At the r²SCAN level, Ti2Mn2BeZn [C2/m] shows a total spin moment per formula unit of 3.53 μB.